## monoclinic Sn2Ge4Se2TeS3 (No. 8)
MACE-MPA-0 (machine-learned potential) results
unit cell volume (24 atoms): 592.9 Å³

## tetragonal CuO (No. 131)
DFT (r2SCAN) results
unit cell volume (Z = 2): 43.04 Å³
volume per atom: 10.76 Å³

## monoclinic InAl2Ga3PAs5 (No. 8)
DFT (PBEsol) results
unit cell volume (24 atoms): 556.6 Å³

## trigonal Ag8Cu (No. 164)
DFT (r2SCAN) results
unit cell volume: 150.5 Å³
number of atoms in the cell: 9

## CaS2 (Immm)
GAM results
unit cell volume: 145.2 Å³
number of formula units Z: 2
volume per atom: 24.20 Å³

## triclinic CuAlCOCl4 (No. 2)
HSE06+D3(BJ) results
unit cell volume: 368.1 Å³
number of formula units Z: 2

## trigonal BaIr2O6 (No. 162)
DFT (r2SCAN) results
unit cell volume (9 atoms): 135.7 Å³
volume per atom: 15.08 Å³

## cubic CeAg2Ga (No. 225)
PBEsol+D3 results
unit cell volume (16 atoms): 315.1 Å³

## primitive tetragonal YRh4B4
DFT (r2SCAN) results
unit cell volume: 209.0 Å³
number of formula units Z: 2
volume per atom: 11.61 Å³

## tetragonal MgZr9In2 (No. 123)
DFT (r2SCAN) results
unit cell volume: 268.1 Å³
number of atoms in the cell: 12
volume per atom: 22.34 Å³

## orthorhombic Al3Sb2Se (No. 71)
HSE12s+SOC results
unit cell volume: 263.1 Å³
number of atoms in the cell: 12

## triclinic RbHSeO4 (No. 1)
DFT (r2SCAN) results
unit cell volume: 337.5 Å³
number of atoms in the cell: 21
volume per atom: 16.07 Å³

## rhombohedral WSn3S8 (No. 166)
DFT (PBE) results
unit cell volume (hexagonal axes): 873.0 Å³
number of atoms in the cell: 36

## monoclinic I2Br (No. 5)
rev-vdW-DF2 results
unit cell volume (Z = 4): 469.4 Å³
volume per atom: 39.12 Å³

## CdIn2S4 (I-4)
DFT (r2SCAN) results
unit cell volume (Z = 2): 367.5 Å³
volume per atom: 26.25 Å³

## FeB-type LaSi
DFT (r2SCAN) results
unit cell volume (8 atoms): 206.6 Å³
volume per atom: 25.83 Å³

## monoclinic TeSe3O9 (No. 9)
DFT (r2SCAN) results
unit cell volume: 772.7 Å³
number of formula units Z: 4

## orthorhombic LiNi2(PO4)2 (No. 38)
DFT (r2SCAN) results
unit cell volume: 255.3 Å³
number of formula units Z: 2

## tetragonal Li3Cl2Br (No. 139)
PBEsol+D3(BJ) results
unit cell volume: 199.3 Å³
number of atoms in the cell: 12

## orthorhombic Rb2MoO4 (No. 62)
r²SCAN+rVV10 results
unit cell volume (28 atoms): 550.5 Å³

## monoclinic C4H6Te4 (No. 14)
rVV10 results
unit cell volume: 439.6 Å³
number of formula units Z: 2
volume per atom: 15.70 Å³

## orthorhombic CsLi2Br3 (No. 60)
r²SCAN+rVV10 results
unit cell volume: 720.5 Å³
number of atoms in the cell: 24
volume per atom: 30.02 Å³

## orthorhombic CoPdPt2O6 (No. 65)
r²SCAN+U results
unit cell volume (Z = 2): 222.2 Å³
volume per atom: 11.11 Å³

## rhombohedral Sc4RuInGa2 (No. 166)
DFT (r2SCAN) results
unit cell volume (hexagonal axes, Z = 3): 453.1 Å³
volume per atom: 18.88 Å³

## tetragonal PbTiO3
DFT (PBE) results
remark: doubtful: it relaxed to a cell whose proportions differ from the given one's by over 8%
unit cell volume: 70.35 Å³
number of atoms in the cell: 5

## trigonal YHBrI (No. 164)
DFT (LDA) results
unit cell volume: 180.7 Å³
number of atoms in the cell: 8
volume per atom: 22.58 Å³

## SrCaZr2O6 (Cmmm)
PBE+U results
unit cell volume (20 atoms): 276.8 Å³

## cubic RbBiF6 (No. 225)
PBE0 results
unit cell volume (32 atoms): 892.2 Å³

## tetragonal AgCd2InO4 (No. 121)
HISS results
unit cell volume: 257.5 Å³
number of atoms in the cell: 16

## rock-salt GeSe (Fm-3m)
DFT (PBE) results
unit cell volume: 180.8 Å³
number of formula units Z: 4

## tetragonal CsMg4Bi3 (No. 123)
AM05 results
unit cell volume: 269.5 Å³
number of formula units Z: 1

## monoclinic Co3CrO5(OH)3 (No. 6)
DFT (r2SCAN) results
unit cell volume (15 atoms): 110.1 Å³